- BaZn2(BO3)2 (P212121), electrons: r²SCAN+SOC absolute Seebeck coefficient S(T = 900 K) at doping level N = 1e+18 cm⁻³ -543 μV K⁻¹, absolute Seebeck coefficient S(T = 900 K) at doping level N = 1e+19 cm⁻³ -346 μV K⁻¹, absolute Seebeck coefficient S(T = 900 K) at doping level N = 1e+20 cm⁻³ -163 μV K⁻¹